Simulation summary

rhombohedral GaAl3P3Bi [R3m, no. 160]; r²SCAN; enthalpy of formation -0.42 eV per atom